Calculated properties

compound; space group; functional; result
Hf₃NbPdIn; Pm, no. 6; PET-OMat-S (machine-learned potential); "cell volume 120.5 Å³; number of atoms in the cell 6"
zirconium diselenide; Fm3̄m, no. 225; GFN1-xTB (tight binding); "cell volume 278.3 Å³; number of formula units Z 4"
ZrTaNb₂N₄; P4mm, no. 99; DFT (PBE); "cell volume 88.90 Å³; number of atoms in the cell 8; volume per atom 11.11 Å³"
HgIn₄As₄Se; R3m, no. 160; r2SCAN+rVV10; "cell volume (hexagonal axes) 849.3 Å³; number of formula units Z 3"
SrSc₂HfO₆; P4/mmm, no. 123; MACE-MPA-0+D3(BJ) (machine-learned potential); cell volume (Z = 1) 126.6 Å³
barium metaplumbate; R3̄, no. 148; SevenNet-0 (machine-learned potential); "cell volume (hexagonal axes) 546.7 Å³; number of atoms in the cell 30"
H2CdO2; P-3m1; r2SCAN+D3(BJ)-ATM; "cell volume 49.03 Å³; number of formula units Z 1"
SrCaGaTaO₆; I4̄, no. 82; MACE-MPA-0 (machine-learned potential); "cell volume 247.0 Å³; number of formula units Z 2"